{"formula": "digallium tetraiodide (GaI2)", "sg": "C2", "case": "(100) slab, 8.2 Å slab", "xc": "HSE12s", "remark": "doubtful: it includes the strain energy of another functional's geometry", "surface energy [J/m2]": 0.03}
{"formula": "AgBi2FS3 (010) surface", "sg": "P21/m", "case": "3.9 Å slab", "xc": "DFT (PBEsol)", "surface electron affinity [eV]": 3.93}
{"formula": "Fe8Mn4Y", "sg": "I4/mmm", "xc": "r2SCAN meta-GGA", "mean Bader basin volume (Y) [Å³]": 14.8, "mean Bader basin volume (Mn) [Å³]": 12.9, "mean Bader basin volume (Fe) [Å³]": 13.7}
{"formula": "CoHgC4N4Se3S", "sg": "P1", "xc": "r2SCAN meta-GGA", "volume [Å³/atom]": 21.7}
{"formula": "Na3RhS6Ti2", "sg": "C2/m", "xc": "r2SCAN shifted to the HSE06 gap", "refractive index at long wavelengths": 3.38, "electronic permittivity": 11.4, "refractive index at 589 nm": 1.87, "birefringence at long wavelengths": 1.364, "birefringence at 589 nm": 1.614, "onset of direct absorption at 1 per μm [eV]": 1.00}
{"formula": "Cs2Y2USe6", "sg": "C2/m", "xc": "r2SCAN+rVV10", "distance to the next valence band of its spin [eV]": 0.02}
{"formula": "CuN2NiSr2", "sg": "Pmmm", "xc": "r2SCAN meta-GGA", "permittivity at 633 nm (ε1)": 5.4, "permittivity at 633 nm (ε2)": 4.2}
{"formula": "lutetium orthotantalate (LuTaO4)", "sg": "P2/c", "xc": "an independent-particle absorption spectrum (r2SCAN, shifted to HSE06's gap)", "calculated height of the onset of absorption above the band gap [eV]": 0.16, "birefringence at 589 nm": 0.088, "refractive index at 589 nm": 2.07}
{"formula": "CdF2Hg", "sg": "R-3m", "xc": "HSE06 hybrid DFT", "calculated band gap with spin-orbit coupling [eV]": 0.00}
{"formula": "Ag2GeMnS4", "sg": "I-42m", "xc": "r2SCAN meta-GGA", "mean spins with what they induce (Mn) [μB]": 5}
{"formula": "4H-carborundum", "case": "complex formed by the Si vacancy and a vanadium-for-Si substitution", "xc": "HSE06 hybrid DFT", "remark": "V_Si–v_Si(-4) may not be converged; V_Si–v_Si can rearrange into a lower defect", "transition level above valence band (-3/-4) [eV]": 3.01, "transition level below conduction band (-3/-4) [eV]": 0.13}
{"formula": "BaO3Sb", "sg": "R-3", "xc": "r2SCAN meta-GGA", "lowest optical phonon at the zone centre (negative if imaginary) [cm⁻¹]": 17.67}
{"formula": "orthorhombic perovskite barium metatitanate", "case": "Ti 2p level, reference: titanium, in space group 194", "xc": "r2SCAN meta-GGA", "binding energy from the valence band top [eV]": 455.34, "binding energy shift [eV]": 1.54, "initial state part of the shift [eV]": -0.23, "screening part of the shift [eV]": 1.78}
{"formula": "AgCSc2Y", "sg": "P4/mmm", "xc": "r2SCAN meta-GGA", "plasma frequency [eV]": 2.88, "rms Fermi velocity [×10⁵ m/s]": 3.52, "resistivity times mean free path [×10⁻¹⁶ Ω m²]": 21.2, "lowest plasma frequency [eV]": 1.90, "highest plasma frequency [eV]": 3.26, "resistivity times mean free path along best axis [×10⁻¹⁶ Ω m²]": 17.1}
{"formula": "NS3Sn", "sg": "R-3", "xc": "rev-vdW-DF2", "remark": "doubtful: it relaxed to a cell whose proportions differ from the given one's by over 8%", "calculated band gap [eV]": 0.00}
{"formula": "Bi2SSe2", "sg": "Immm", "xc": "r2SCAN+rVV10", "field gradient Vzz (S) [×10²¹ V/m²]": -12.0, "field gradient's asymmetry (S)": 0.05, "quadrupole coupling size (S) [MHz]": 20.1, "highest NQR line (S) [MHz]": 10.0}
{"formula": "Cl6In2NaTl3", "sg": "C2/m", "xc": "r2SCAN+rVV10", "hole mass (at 6° from [10−1]) [m_e]": 0.65, "hole mass (along b) [m_e]": 1.1, "hole mass (at 9° from [101]) [m_e]": 2.9}
{"formula": "AgAuSb2Sr2", "sg": "P-6m2", "xc": "r2SCAN+rVV10", "remark": "metallic, and in good metals electrons carry most of the heat", "bulk over shear modulus": 1.65, "longitudinal sound speed [km/s]": 3.66, "transverse sound speed [km/s]": 2.12, "mean sound speed [km/s]": 2.35, "Debye temperature [K]": 231, "minimum lattice thermal conductivity [W/(m K)]": 0.48}
{"formula": "B2 ruthenium monoaluminide", "case": "-4.5% strain applied along the [111] axis", "xc": "DFT (PBEsol)", "density of states within about 0.2 eV of the Fermi level [states/eV per atom]": 0.744, "mean Fermi velocity [10⁵ m/s]": 5.804, "Drude plasma energy (mean over directions) [eV]": 8.010, "Drude plasma energy (in the basal plane) [eV]": 7.946, "Drude plasma energy (along c) [eV]": 8.136, "resistivity times mean free path, ρλ (mean over directions) [10⁻¹⁶ Ω m²]": 5.514}
{"formula": "HfTaMn", "sg": "I4mm", "xc": "r2SCAN meta-GGA", "states at Fermi level with spin-orbit coupling [per eV per atom]": 0.86, "cohesive energy with spin-orbit coupling [eV/atom]": 5.59}
{"formula": "F10SrZr2", "sg": "C2/c", "case": "CB electrons", "xc": "r2SCAN + SOC", "Seebeck coefficient at 600 K (doping 1e+18 per cm³) [μV/K]": -744, "Seebeck coefficient at 600 K (doping 1e+19 per cm³) [μV/K]": -545, "Seebeck coefficient at 600 K (doping 1e+20 per cm³) [μV/K]": -347, "Seebeck coefficient at 600 K (doping 1e+21 per cm³) [μV/K]": -155}
{"formula": "HfMoC2", "sg": "R3m", "xc": "r2SCAN meta-GGA", "remark": "metallic, and in good metals electrons carry most of the heat", "bulk over shear modulus": 1.47, "longitudinal sound speed [km/s]": 7.19, "transverse sound speed [km/s]": 4.30, "mean sound speed [km/s]": 4.75, "Debye temperature [K]": 629, "minimum lattice thermal conductivity [W/(m K)]": 1.7}
{"formula": "Ca2Sb", "sg": "I4/mmm", "xc": "r2SCAN+rVV10", "mean Bader charge (Ca) [e]": 1.29, "mean Bader charge (Sb) [e]": -2.16}
{"formula": "Se4Sn5Te", "sg": "I4", "xc": "r2SCAN+rVV10", "elastic constant (C11) [GPa]": 108, "elastic constant (C12) [GPa]": 22.2, "elastic constant (C13) [GPa]": 3.2, "elastic constant (C33) [GPa]": 84.9, "elastic constant (C44) [GPa]": 0.7, "elastic constant (C66) [GPa]": 32.1}
{"formula": "Ni20P6Zn3", "sg": "Fm-3m", "xc": "r2SCAN meta-GGA", "interband ε2 (3 eV)": 11, "interband ε2 (5 eV)": 6.6}
{"formula": "AgHgIS (010) surface", "sg": "P212121", "case": "11.3 Å slab", "xc": "r2SCAN meta-GGA", "surface energy [J/m2]": 0.13}
{"formula": "Sn2GePb5", "sg": "Pm", "xc": "r2SCAN meta-GGA", "remark": "without LO-TO splitting", "top optical phonon [cm-1]": 170}
{"formula": "Br6GeMnRb2", "sg": "Fm-3m", "xc": "HSE06 hybrid DFT", "sizes of the largest moments within atomic spheres (Mn) [μB]": 4.50}
{"formula": "Ag5In", "sg": "R32", "xc": "r2SCAN meta-GGA", "bulk modulus [GPa]": 98}
{"formula": "Al4Ba2IrPt", "sg": "Amm2", "xc": "r2SCAN meta-GGA", "elastic constant (C44) [GPa]": 13.8, "elastic constant (C55) [GPa]": 23.4, "elastic constant (C66) [GPa]": 60.0}
{"formula": "PrS6Yb3", "sg": "P21/m", "xc": "r2SCAN+rVV10", "states at the Fermi level [per eV per atom]": 0.51}
{"formula": "CsHf2O6Y", "sg": "P-31m", "xc": "r2SCAN0", "volume [Å³/atom]": 20.2}